DFT results

r²SCANh predicts that CsLu3O5 (space group Pnma) has a unit-cell volume of 604.4 Å³ and a number of formula units Z of 4.
PBE gives antifluorite dilithium selenide a cell volume of 216.7 Å³, a number of atoms in the cell of 12 and a volume per atom of 18.06 Å³.
r²SCAN predicts that ScHfPdCu (space group F-43m) has a unit-cell volume (Z = 4) of 279.7 Å³.
SevenNet-l3i5 (machine-learned potential) gives tetragonal Al₆CoCu₂Ir₂Ni (space group I4mm) a unit-cell volume of 313.7 Å³ and a number of formula units Z of 2.